Simulation summary

At the a learned potential, quasi-harmonic to first order, on a structure that the potential relaxed and DFT didn't level, C40 NbSi₂ shows an average linear thermal expansion coefficient at 300 K (machine-learning potential) of 7.1 ppm/K, a mean linear thermal expansion coefficient from 300 to 1000 K predicted by a machine-learning potential of 7.9 ppm/K, a Grüneisen parameter γ at 300 K (MLIP) of 1.58, a MLIP-predicted isochoric thermal pressure coefficient at 300 K of 3.89 MPa/K, a lattice thermal expansion coefficient (1/a)(da/dT) at 300 K with an ML potential of 7.2 ppm/K and a MLIP-predicted axial thermal expansion coefficient αb at 300 K of 7.2 ppm/K. Measurements on it find a linear thermal expansion coefficient of 8.6 10⁻⁶/K and a linear thermal expansion coefficient of 8.4 10⁻⁶/K (hexagonal).